Simulation summary

crystal, space group, system, method, remark, result
Cr3HfN2, P4mm, -, GGA-PBEsol, doubtful, DOS within ~0.2 eV of EF 0.415 states/eV per atom; near-EF spin polarization -16.46 %; Hill shear modulus 150.1 GPa; modulus of elasticity (Hill average) 371.0 GPa; C11 448.9 GPa; C12 147.3 GPa
Pb2CuNi, P-3m1, -, r²SCAN, -, DOS within ~0.2 eV of EF 0.508 states/eV per atom; mean carrier speed at the Fermi energy 7.586 10⁵ m/s
Al4Ni3Pt, I4/mmm, "(100) surface plane, 10.3 Å thick film", HSE, -, DOS within ~0.2 eV of EF 0.389 states/eV per atom
tantalum diarsenide, P4/nmm, -, LDA, -, DOS within ~0.2 eV of EF 0.353 states/eV per atom
Ba4Zn2Al, R-3m, -, r²SCAN+SOC, -, DOS within ~0.2 eV of EF 0.859 states/eV per atom
ZnLaGe, P63/mmc, -, optB88-vdW, -, DOS within ~0.2 eV of EF 0.735 states/eV per atom
Al6Cu, C2/m, -, LDA (VWN), -, DOS within ~0.2 eV of EF 0.353 states/eV per atom
Co2PtGe4, R-3m, -, r²SCAN, -, DOS within ~0.2 eV of EF 0.461 states/eV per atom
Sn2YMg, I4/mmm, -, optB88-vdW, -, DOS within ~0.2 eV of EF 0.434 states/eV per atom; mean carrier speed at the Fermi energy 6.360 10⁵ m/s
rhombohedral trinickel diselenide, R32, "(0001) surface plane, 9.5 Å thick film", LDA, -, DOS within ~0.2 eV of EF 0.937 states/eV per atom
CuAg2SbSe4, I-42m, "(100) surface plane, 5.7 Å thick film", BEEF-vdW, -, DOS within ~0.2 eV of EF 0.503 states/eV per atom
ZrHfLa2Ge2, Immm, -, optB88-vdW, -, DOS within ~0.2 eV of EF 1.396 states/eV per atom